Calculated properties

Within HSE, rhombohedral Ti₃Cu₂AgS₈ (space group R3̄m) is found to have a unit cell volume (hexagonal axes) of 776.3 Å³, a number of atoms in the cell of 42 and a volume per atom of 18.48 Å³. Within r²SCAN, Ta5W (space group P-3m1) is found to have a volume of the conventional unit cell (6 atoms) of 106.0 Å³. trigonal ZrNbAlC (space group P3̄m1) was studied in GGA-PBEsol, where its unit-cell volume (Z = 2) equals 124.9 Å³. Within LDA, tetragonal Ca₂Co₃As₄ (space group P4mm) is found to have a volume of the unit cell of 146.1 Å³ and a number of formula units Z of 1. orthorhombic ZrOsSi (space group Ima2) was studied in r²SCAN, where its unit cell volume (Z = 12) equals 572.0 Å³ and its volume per atom equals 15.89 Å³. Within PET-OMat-S+D3(BJ) (machine-learned potential), chalcopyrite ZnSnAs2 (space group I-42d) is found to have a unit cell volume of 404.5 Å³, a number of atoms in the cell of 16 and a volume per atom of 25.28 Å³. monoclinic Al₃In₂As₂Sb₃ (space group Cm) was studied in r²SCAN, where its unit cell volume (20 atoms) equals 578.7 Å³. trigonal La₂Y₃LuO₉ (space group P3m1) was studied in GGA-PBEsol, where its cell volume (15 atoms) equals 210.3 Å³. rhombohedral GeBiInS₄ (space group R3m) was studied in LDA, where its conventional cell volume (hexagonal axes, 21 atoms) equals 451.0 Å³. Within r²SCAN, orthorhombic Ga₂PAs (space group Pmc2₁) is found to have a unit-cell volume of 171.6 Å³ and a number of formula units Z of 2. orthorhombic Cd₂Zn₂S₃Se (space group Pmm2) was studied in PET-OMat-S (machine-learned potential), where its unit-cell volume equals 191.1 Å³, its number of atoms in the cell equals 8 and its volume per atom equals 23.88 Å³. Within GFN1-xTB (tight binding), ZnGa₂O₄ spinel is found to have a cell volume V (Z = 8) of 654.3 Å³ and a volume per atom of 11.68 Å³. tetragonal LiBiSe₂ (space group P4mm) was studied in GGA-PBEsol, where its cell volume (Z = 1) equals 97.26 Å³. CsAuTeSe2 (space group C2/c) was studied in PBEsol+D3, where its unit cell volume equals 592.1 Å³ and its number of atoms in the cell equals 20. Within GGA-PBEsol, rhombohedral V₂CGe (space group R3̄m) is found to have a cell volume V (hexagonal axes) of 141.4 Å³ and a number of atoms in the cell of 12. triclinic WZn₁₅Sn₁₆As₂₄N₈ (space group P1) was studied in r²SCAN, where its volume of the unit cell (64 atoms) equals 1395 Å³.